DFT results

Within r²SCAN, Cu2NiZn6 (No. 164) is found to have a nickel electric field gradient (Vzz) of -0.82 ×10²¹ V/m², an asymmetry parameter η of the Ni EFG tensor of 0.00, an absolute value of eQV_zz/h at the nickel nucleus of 3.22 MHz, a highest ν_NQR(Ni) of 1.61 MHz, a copper electric field gradient (Vzz) of 0.07 ×10²¹ V/m² and an asymmetry parameter η of the Cu EFG tensor of 0.00.